the VS2/1L-GaS contact was studied in r2SCAN+rVV10 with HSE06 band edges (remark: this method failed a lab check: a barrier's change between two contacts, against spectra), where its electron barrier equals 1.924 eV and its hole barrier equals 1.351 eV.
ZrKCsSe3 [C2/c] was studied in r2SCAN+rVV10, where its distance to the next valence band equals 0.08 eV.
Within r2SCAN meta-GGA, α-MgPd3 [I4/mmm] (remark: without LO-TO splitting) is found to have a top optical phonon of 254 cm-1.
Within r2SCAN+U and HSE06, PdMnBi2O6 [R3] is found to have a largest longitudinal e of 3.25 C/m², a largest longitudinal d of 30.4 pC/N, a largest shear d of 55.6 pC/N, a size of hydrostatic d of 21.2 pC/N, a largest longitudinal g of 65.3 mV m/N and a largest thickness coupling k2 of 16.9 %.
In2CuAuO4 [P-6m2] was studied in PET-MAD-S 1.6 (machine-learned potential) (remark: without LO-TO splitting), where its top optical phonon equals 698 cm-1.
FeMnTiSi [F-43m] was studied in r2SCAN meta-GGA, where its largest atomic moment equals 0.83 μB, its magnetisation equals 0.25 T, its size of the spin polarisation at Fermi level equals 98 % and its lead of parallel spins over the best other order equals 32 meV per magnetic atom.
ZnCo2CrN [P4/mmm] was studied in r2SCAN + spin-orbit coupling, where its orbital moments (spins along c, N) equals -0.003 μB, its orbital moments (spins along a, Co) equals 0.044 μB and its orbital moments (spins along a, N) equals 0.001 μB.
Within r2SCAN meta-GGA, Pd2Ni6N [Fm-3m] is found to have a magnetisation of 0.53 T and a spin polarisation at Fermi level of -53 %.
ScLaS2 [R-3m] was studied in SevenNet-l3i5 (machine-learned potential), where its shear modulus (Hill average) equals 36.56 GPa, its Young's modulus (Hill average) equals 97.44 GPa, its elastic constant C11 equals 135.5 GPa, its elastic constant C12 equals 63.48 GPa, its elastic constant C13 equals 86.75 GPa and its elastic constant C33 equals 132.1 GPa.
Within r2SCAN+U, Mo2CaO4 [Pmmn] is found to have a bulk over shear modulus of 2.56, a longitudinal sound speed of 5.65 km/s, a transverse sound speed of 2.86 km/s, a mean sound speed of 3.21 km/s, a Debye temperature of 402 K and a minimum lattice thermal conductivity of 1.1 W/(m K).
Within r2SCAN+rVV10, DyNd2Tl3Se6 [C2/m] (remark: 4f levels left out) is found to have an energy above hull of 2 meV/atom, a density of 7.16 g/cm³ and a formation energy with spin-orbit coupling of -1.556 eV/atom.
Within mBJ, TlKS [P3m1] is found to have a hole mass (harmonic mean over directions) of 1.615 m_e.
Antisite S on the P sublattice (S_P) in InZnPS [R3m] was studied in r2SCAN with HSE06 band edges, where its transition level above valence band (+1/0) equals 1.68 eV and its transition level below conduction band (+1/0) equals 0.02 eV.
Within HSE06 + spin-orbit coupling, electron carriers in cubic double perovskite strontium aluminum niobate is found to have a highest power factor over relaxation time (300 K) of 21 ×10¹⁰ W/(m K² s), a highest power factor over relaxation time (600 K) of 56 ×10¹⁰ W/(m K² s) and a highest power factor over relaxation time (900 K) of 82 ×10¹⁰ W/(m K² s).
MgLiBrCl2 [P21/m] was studied in r2SCAN+rVV10, where its mean electron mass equals 0.39 m_e.
Within r2SCAN+rVV10, RuBiSr2O6 (110) [C2/m] (remark: about 1.4 eV more on a face of like energy) is found to have a surface semilocal electron affinity of 2.94 eV and a surface semilocal ionisation energy of 3.58 eV.
Within DFT (PBEsol), Ni2W [Immm] (in the WPt2 lattice) (remark: without LO-TO splitting) is found to have a top optical phonon of 162 cm-1.
PdP3O9 [Cc] was studied in r2SCAN meta-GGA, where its energy of formation equals -1.87 eV/atom.
CoNiAs4 [P2/m] was studied in r2SCAN meta-GGA, where its mean Bader basin volume (Co) equals 11.1 Å³, its mean Bader basin volume (Ni) equals 11.5 Å³ and its mean Bader basin volume (As) equals 18.1 Å³.
Al3In2As3P2 [R3m] was studied in HSE06 hybrid DFT, where its computed band gap equals 2.14 eV.
Fe3W [Fm-3m] was studied in r2SCAN meta-GGA, where its shear modulus equals 101 GPa, its Young's modulus equals 262 GPa, its Poisson ratio equals 0.30, its density equals 11.6 g/cm³, its hydrostatic bulk modulus equals 217 GPa and its universal anisotropy index equals 0.16.
Within r2SCAN meta-GGA, MnReB2 [Pmc21] is found to have an energy of formation of -0.38 eV/atom.
Sc2YN3 [Immm] was studied in r2SCAN meta-GGA, where its shear modulus equals 147 GPa, its Young's modulus equals 352 GPa, its Poisson ratio equals 0.20, its density equals 4.89 g/cm³, its hydrostatic bulk modulus equals 194 GPa and its universal anisotropy index equals 0.02.
The 119Sn Mössbauer spectrum of RbKSnCl4 [I4mm] was studied in r2SCAN+rVV10, where its isomer shift against CaSnO3 or SnO2 (Sn) equals 4.23 mm/s, its quadrupole splitting (Sn) equals 0.13 mm/s, its field gradient Vzz (Sn) equals -1.51 ×10²¹ V/m² and its field gradient's asymmetry (Sn) equals 0.00.